Simulation summary

K2RbYI6 (space group R3) was studied in r2SCAN0, where its conventional cell volume (hexagonal axes) equals 1473 Å³, its number of atoms in the cell equals 30 and its volume per atom equals 49.11 Å³. Zn6PbS6Se (space group R3m) was studied in Hartree-Fock, where its volume of the unit cell (hexagonal axes) equals 1016 Å³ and its number of atoms in the cell equals 42. Within GGA-PBEsol, Hg3SeTe2 (space group P3m1) is found to have a unit-cell volume (6 atoms) of 195.5 Å³. CoSnSi (space group P21/m) was studied in GGA-PBEsol, where its cell volume (6 atoms) equals 92.91 Å³. Y2TiFeSi2 (space group P-4m2) was studied in r²SCAN, where its cell volume (Z = 1) equals 116.5 Å³. Within r2SCAN+U, Zn2CoTeO6 (space group C2/c) is found to have a cell volume of 459.6 Å³ and a number of formula units Z of 4. HfTaRe (space group Imma) was studied in r²SCAN, where its cell volume (12 atoms) equals 221.0 Å³. Within PET-OMat-S (machine-learned potential), KHgSb (space group P-6m2) is found to have a volume of the unit cell of 110.7 Å³, a number of atoms in the cell of 3 and a volume per atom of 36.89 Å³. Within GGA-PBEsol, KNaI2Cl4 (space group P-1) is found to have a volume of the conventional unit cell of 268.3 Å³ and a number of atoms in the cell of 8. Th2OsSi3 (space group P6/mmm) was studied in r²SCAN, where its unit cell volume equals 247.9 Å³ and its number of atoms in the cell equals 12. Hf2TiRu3Fe3Sn3 (space group Imm2) was studied in SevenNet-0 (machine-learned potential), where its unit cell volume equals 375.4 Å³ and its number of atoms in the cell equals 24. Al3Au (space group I4/mmm) was studied in r²SCAN, where its unit cell volume (Z = 2) equals 129.1 Å³.